Computed values

Calculations on ZnMg$_{6}$O$_{7}$ in I4/mmm with rigid-ion Morse (force field) yield a bulk elastic modulus of 171 GPa.
With PBEsol, we obtain for FeKCsGeTe$_{4}$ in I222 a bulk elastic modulus of 19 GPa.